[r2SCAN] RbAl6Si2F27 (R32): unit-cell volume (hexagonal axes, 108 atoms) = 1253 Å³, volume per atom = 11.60 Å³